Computed values

At the r2SCAN meta-GGA level, HfMnIr2 (#47) shows a plasma frequency of 3.91 eV, a rms Fermi velocity of 5.88 ×10⁵ m/s, a resistivity times mean free path of 20.5 ×10⁻¹⁶ Ω m², a lowest plasma frequency of 3.34 eV, a highest plasma frequency of 4.43 eV and a resistivity times mean free path along best axis of 15.3 ×10⁻¹⁶ Ω m².

According to HSE06 hybrid DFT, Pb2ZnS3 (#63) has a density of 6.711 g/cm³, a mean distance to the nearest neighbour of 2.529 Å, a lattice constant a of 5.859 Å, a lattice constant b of 16.55 Å, a lattice constant c of 5.880 Å and a mean distance from the Zn site to its 6 nearest neighbours of 2.735 Å.

At the r2SCAN meta-GGA level, Ni2PtAl2Ge (#123) shows a bulk modulus of 177 GPa.

At the r2SCAN + spin-orbit coupling level, electrons in BiO(NO3) (Aem2) shows a Seebeck coefficient at 600 K (doping 1e+18 per cm³) of -692 μV/K, a Seebeck coefficient at 600 K (doping 1e+19 per cm³) of -494 μV/K, a Seebeck coefficient at 600 K (doping 1e+20 per cm³) of -296 μV/K and a Seebeck coefficient at 600 K (doping 1e+21 per cm³) of -105 μV/K.

According to r2SCAN meta-GGA, NiGaV3Se8 (R3m) (at 600 K) has a lattice thermal conductivity of 1.4 W/(m K), an isotopically pure lattice thermal conductivity of 1.4 W/(m K), a lattice thermal conductivity in 100 nm grains of 1.0 W/(m K), a lattice thermal diffusivity of 0.71 mm²/s, an isochoric heat capacity of 1.96 MJ/(m³ K) and a heat capacity weighted anharmonic linewidth percent of frequency of 4.9.

At the r2SCAN meta-GGA level, Sr6Si2O (#14) shows an elastic constant (C11) of 58.1 GPa, an elastic constant (C12) of 19.9 GPa, an elastic constant (C13) of 21.1 GPa, an elastic constant (C22) of 36.2 GPa, an elastic constant (C23) of 17.0 GPa and an elastic constant (C33) of 58.9 GPa.

According to r2SCAN + spin-orbit coupling, LaBiO4 (#15) (remark: The undoped crystal's own electrons and holes change the coefficient by 10 μV/K or more up to 10¹⁸ per cm³ at 900 K, and the second set's often at heavier doping and lower temperature too. Those values hang on the gap, and on giving electrons and holes the same relaxation time. r2SCAN usually makes a gap too narrow. HSE06 gives these bands a gap of 2.49 eV) has a undoped Seebeck coefficient (900 K) of -728 μV/K.

According to r2SCAN meta-GGA, Fe7Pt (Im-3m) has a formation energy of -0.12 eV/atom.

At the r2SCAN meta-GGA level, Ba3Al4O9 (#2) shows a shear modulus of 32.5 GPa, a Young's modulus of 86.4 GPa, a Poisson ratio of 0.33, a density of 4.34 g/cm³, a hydrostatic bulk modulus of 83.1 GPa and a universal anisotropy index of 0.59.

According to r2SCAN+rVV10 with HSE06 band edges, the ZrMo2(111) [Fd-3m]/Mg2Sn(111) [Fm-3m] interface (remark: this method failed a lab check: a barrier's change between two metals on one substrate) has an electron barrier of 0.12 eV and a hole barrier of -0.07 eV.

According to SevenNet-0 (machine-learned potential), NiZnSi (#131) has a lowest optical phonon at the zone centre (negative if imaginary) of -80.52 cm⁻¹.

At the r2SCAN meta-GGA level, Sr2Rh3Ge (#166) shows a formation energy of -0.53 eV/atom.

At the HSE06 hybrid DFT level, PdSO3 (#12) shows a calculated least direct gap of 2.28 eV and a calculated band gap with spin-orbit coupling of 2.27 eV.

According to r2SCAN meta-GGA, Sr2Mo3As3 (#187) has a states at the Fermi level of 0.12 per eV per atom.

According to HISS+SOC, WH (P63/mmc) (-1.5% biaxial strain in the (0001) plane) has a calculated band gap of 0.00 eV.

According to r2SCAN+rVV10, indium-tellurium glass (10 at.% In and 90 at.% Te) has a density of 5.774 g/cm³, a Young's modulus of 20.740 GPa, a mean coordination of 2.630 and a mean bond length of 2.875 Å.